Na$_{3}$NiO$_{4}$ in P2/c, #13 / r²SCAN+U / calculated band gap 0.66 eV
Li$_{2}$VOF$_{4}$ in Cmcm, #63 / r²SCAN+U (remark: the magnetic order is undecided) / largest atomic moment 0.80 μB / magnetisation 0.13 T / lead of parallel spins over the best other order 0.0 meV per magnetic atom
HgGaI3Br in P-1 / optB86b-vdW / net magnetic moment 0.00 μB/atom
α-HgI2 in P42/nmc, sheet, 1 layer / PBE+D3(BJ) / cleavage energy 0.24 J/m2
TiO2(B) in C2/m, +3.6% uniaxial strain along [010], other dimensions held / GGA-PBEsol / hole mass (harmonic mean over directions) 3.344 m_e; vs experimental value: unstrained TiO2 (anatase, I41/amd): hole mass = 0.8 m_e (298 K)
MgAl$_{2}$GeN$_{4}$ in I-4, #82, lattice parameters set to MgGa$_{2}$GeN$_{4}$ values / GGA-PBEsol (remark: doubtful) / hole mass (harmonic mean over directions) 1.608 m_e
Fe$_{2}$O(AsO$_{4}$) in I4$_{1}$/amd, #141 / r²SCAN / density 4.58 g/cm³ / energy above competing phases 55 meV/atom / cohesive energy 4.78 eV/atom / states at Fermi level 0.12 per eV per atom
BaNi$_{2}$Zn$_{3}$In$_{6}$ in P6/mmm, #191 / GGA-PBEsol / net magnetic moment 0.00 μB/atom
CNOF$_{5}$ in Cm, #8 / BSE on r²SCAN / linear dichroism of the N K edge 24.396 Mb / depth of the N K edge's first peak under the conduction band by the Bethe-Salpeter equation 10.1 eV
(100)-oriented beta-Sn surface in I4$_{1}$/amd, #141, 11.9-Å-thick slab / GGA-PBEsol / density of states within about 0.4 eV of the Fermi level 0.554 states/eV per atom
Na$_{3}$MnCl$_{6}$ in P2$_{1}$/c, #14 / r²SCAN+U / density 2.45 g/cm³ / energy above competing phases 18 meV/atom
Li$_{5}$Hg$_{2}$As$_{3}$Se$_{12}$ in Pc, #7 / r²SCAN / volume 25.4 Å³/atom
Ru$_{3}$Pt in P-6m2, #187 / GGA-PBEsol / resistivity times mean free path, ρλ (in the basal plane) 5.101 10⁻¹⁶ Ω m² / resistivity times mean free path, ρλ (along c) 11.89 10⁻¹⁶ Ω m²
Li$_{3}$Sb in Fm-3m, #225, shear strain of +1.8% between the [001] and [110] directions / PBEsol+D3 / hole mass (harmonic mean over directions) 0.258 m_e
LiSiON in Pca2$_{1}$, #29 / HSE / calculated band gap 7.21 eV
KI$_{3}$ in C2/m, #12 / GGA-PBE / density 2.92 g/cm³ / energy above competing phases 4 meV/atom / cohesive energy 1.96 eV/atom